DFT results

AgIrSr5 (#15); r2SCAN; Drude plasma frequency: 1.72 eV; r.m.s. Fermi speed: 2.91 ×10⁵ m/s; resistivity–mean free path product (ρλ): 53.7 ×10⁻¹⁶ Ω m²; minimum plasma frequency: 1.53 eV; highest plasma frequency ω_p in any direction: 1.91 eV; product of resistivity and electron mean free path along the most favourable axis: 44.6 ×10⁻¹⁶ Ω m²
Cu2ZnGeTe4 (I-42m); r2SCAN+rVV10; Drude plasma frequency: 0.53 eV; r.m.s. Fermi speed: 2.88 ×10⁵ m/s; resistivity–mean free path product (ρλ): 556 ×10⁻¹⁶ Ω m²; minimum plasma frequency: 0.49 eV; highest plasma frequency ω_p in any direction: 0.55 eV; product of resistivity and electron mean free path along the most favourable axis: 539 ×10⁻¹⁶ Ω m²